Simulation summary

Calculations on PtTiO4 [Cmmm] (temperature: 300, grain: 20) with Boltzmann equation in PET-MAD, on a structure that the potential relaxed and DFT didn't yield a mean lattice thermal conductivity at 300 K by the Boltzmann equation in a learned potential of 26.52 W/(m K), a lattice thermal conductivity in its best direction at 300 K by the Boltzmann equation in a learned potential of 43.53 W/(m K), a lattice thermal conductivity in its worst direction at 300 K by the Boltzmann equation in a learned potential of 16.12 W/(m K), a ratio of the best direction's lattice thermal conductivity to the worst's at 300 K by the Boltzmann equation in a learned potential of 2.70, a mean lattice thermal conductivity with one isotope of each element at 300 K by the Boltzmann equation in a learned potential of 26.71 W/(m K) and a mean width of the phonons, as a share of their frequency, at 300 K by the Boltzmann equation in a learned potential of 2.2 %.

Calculations on Cs2TeO4 [P4122] (temperature: 300) with Boltzmann equation in PET-MAD, on a structure that the potential relaxed and DFT didn't yield a mean lattice thermal conductivity at 300 K by the Boltzmann equation in a learned potential of 0.70 W/(m K), a lattice thermal conductivity in its best direction at 300 K by the Boltzmann equation in a learned potential of 1.24 W/(m K), a lattice thermal conductivity in its worst direction at 300 K by the Boltzmann equation in a learned potential of 0.43 W/(m K), a ratio of the best direction's lattice thermal conductivity to the worst's at 300 K by the Boltzmann equation in a learned potential of 2.89, a mean lattice thermal conductivity with one isotope of each element at 300 K by the Boltzmann equation in a learned potential of 0.70 W/(m K) and a mean width of the phonons, as a share of their frequency, at 300 K by the Boltzmann equation in a learned potential of 3.0 %.

Calculations on M'-yttrium tantalate [P2/c] (temperature: 300) with Boltzmann equation in PET-OMAD, on a structure that the potential relaxed and DFT didn't yield a mean lattice thermal conductivity at 300 K by the Boltzmann equation in a learned potential of 5.84 W/(m K), a lattice thermal conductivity in its best direction at 300 K by the Boltzmann equation in a learned potential of 7.28 W/(m K), a lattice thermal conductivity in its worst direction at 300 K by the Boltzmann equation in a learned potential of 3.94 W/(m K), a ratio of the best direction's lattice thermal conductivity to the worst's at 300 K by the Boltzmann equation in a learned potential of 1.85, a mean lattice thermal conductivity with one isotope of each element at 300 K by the Boltzmann equation in a learned potential of 5.84 W/(m K) and a mean width of the phonons, as a share of their frequency, at 300 K by the Boltzmann equation in a learned potential of 2.1 %.

Calculations on CuRhO2 [R-3m] (temperature: 300) with Boltzmann equation in PET-MAD, on a structure that the potential relaxed and DFT didn't yield a mean lattice thermal conductivity at 300 K by the Boltzmann equation in a learned potential of 49.92 W/(m K), a lattice thermal conductivity in its best direction at 300 K by the Boltzmann equation in a learned potential of 50.93 W/(m K), a lattice thermal conductivity in its worst direction at 300 K by the Boltzmann equation in a learned potential of 49.42 W/(m K), a ratio of the best direction's lattice thermal conductivity to the worst's at 300 K by the Boltzmann equation in a learned potential of 1.03, a mean lattice thermal conductivity with one isotope of each element at 300 K by the Boltzmann equation in a learned potential of 51.03 W/(m K) and a mean width of the phonons, as a share of their frequency, at 300 K by the Boltzmann equation in a learned potential of 3.8 %.

With Boltzmann equation in PET-MAD, on a structure that the potential relaxed and DFT didn't, we obtain for Si3P2 [C2/m] (temperature: 300) a mean lattice thermal conductivity at 300 K by the Boltzmann equation in a learned potential of 31.10 W/(m K), a lattice thermal conductivity in its best direction at 300 K by the Boltzmann equation in a learned potential of 59.72 W/(m K), a lattice thermal conductivity in its worst direction at 300 K by the Boltzmann equation in a learned potential of 4.67 W/(m K), a ratio of the best direction's lattice thermal conductivity to the worst's at 300 K by the Boltzmann equation in a learned potential of 12.79, a mean lattice thermal conductivity with one isotope of each element at 300 K by the Boltzmann equation in a learned potential of 31.65 W/(m K) and a mean width of the phonons, as a share of their frequency, at 300 K by the Boltzmann equation in a learned potential of 0.4 %.

With Boltzmann equation in PET-MAD, on a structure that the potential relaxed and DFT didn't, we obtain for barium chloroiodide [Pnma] (temperature: 300) a mean lattice thermal conductivity at 300 K by the Boltzmann equation in a learned potential of 1.17 W/(m K), a lattice thermal conductivity in its best direction at 300 K by the Boltzmann equation in a learned potential of 1.19 W/(m K), a lattice thermal conductivity in its worst direction at 300 K by the Boltzmann equation in a learned potential of 1.14 W/(m K), a ratio of the best direction's lattice thermal conductivity to the worst's at 300 K by the Boltzmann equation in a learned potential of 1.04, a mean lattice thermal conductivity with one isotope of each element at 300 K by the Boltzmann equation in a learned potential of 1.17 W/(m K) and a mean width of the phonons, as a share of their frequency, at 300 K by the Boltzmann equation in a learned potential of 3.0 %.

Calculations on SrTa2S4 [Imm2] (temperature: 300) with Boltzmann equation in PET-MAD (on a structure that the potential relaxed and DFT didn't) yield a mean lattice thermal conductivity at 300 K by the Boltzmann equation in a learned potential of 11.10 W/(m K), a lattice thermal conductivity in its best direction at 300 K by the Boltzmann equation in a learned potential of 16.60 W/(m K), a lattice thermal conductivity in its worst direction at 300 K by the Boltzmann equation in a learned potential of 5.20 W/(m K), a ratio of the best direction's lattice thermal conductivity to the worst's at 300 K by the Boltzmann equation in a learned potential of 3.19, a mean lattice thermal conductivity with one isotope of each element at 300 K by the Boltzmann equation in a learned potential of 11.30 W/(m K) and a mean width of the phonons, as a share of their frequency, at 300 K by the Boltzmann equation in a learned potential of 0.8 %.

With Boltzmann equation in PET-MAD, on a structure that the potential relaxed and DFT didn't, we obtain for AgY3SiS7 [P63] (temperature: 300) a mean lattice thermal conductivity at 300 K by the Boltzmann equation in a learned potential of 1.31 W/(m K), a lattice thermal conductivity in its best direction at 300 K by the Boltzmann equation in a learned potential of 1.90 W/(m K), a lattice thermal conductivity in its worst direction at 300 K by the Boltzmann equation in a learned potential of 1.02 W/(m K), a ratio of the best direction's lattice thermal conductivity to the worst's at 300 K by the Boltzmann equation in a learned potential of 1.87, a mean lattice thermal conductivity with one isotope of each element at 300 K by the Boltzmann equation in a learned potential of 1.33 W/(m K) and a mean width of the phonons, as a share of their frequency, at 300 K by the Boltzmann equation in a learned potential of 2.7 %.

With Boltzmann equation in PET-OMAD, on a structure that the potential relaxed and DFT didn't, we obtain for Mg2PtO4 [Cmmm] (temperature: 300) a mean lattice thermal conductivity at 300 K by the Boltzmann equation in a learned potential of 22.63 W/(m K), a lattice thermal conductivity in its best direction at 300 K by the Boltzmann equation in a learned potential of 43.09 W/(m K), a lattice thermal conductivity in its worst direction at 300 K by the Boltzmann equation in a learned potential of 11.85 W/(m K), a ratio of the best direction's lattice thermal conductivity to the worst's at 300 K by the Boltzmann equation in a learned potential of 3.64, a mean lattice thermal conductivity with one isotope of each element at 300 K by the Boltzmann equation in a learned potential of 23.15 W/(m K) and a mean width of the phonons, as a share of their frequency, at 300 K by the Boltzmann equation in a learned potential of 1.5 %.

With Boltzmann equation in PET-MAD, on a structure that the potential relaxed and DFT didn't, we obtain for Ba4AgPbP [I212121] (temperature: 300) a mean lattice thermal conductivity at 300 K by the Boltzmann equation in a learned potential of 0.32 W/(m K), a lattice thermal conductivity in its best direction at 300 K by the Boltzmann equation in a learned potential of 0.36 W/(m K), a lattice thermal conductivity in its worst direction at 300 K by the Boltzmann equation in a learned potential of 0.28 W/(m K), a ratio of the best direction's lattice thermal conductivity to the worst's at 300 K by the Boltzmann equation in a learned potential of 1.28, a mean lattice thermal conductivity with one isotope of each element at 300 K by the Boltzmann equation in a learned potential of 0.32 W/(m K) and a mean width of the phonons, as a share of their frequency, at 300 K by the Boltzmann equation in a learned potential of 7.1 %.